Compound	Symmetry	Case	Theory	Formation energy [eV per atom]
Zr3Se2Br6	P-3m1, No. 164	non-spin-polarized	r²SCAN+rVV10	-1.6
VPtSi	F-43m, No. 216	-	PBE	-0.5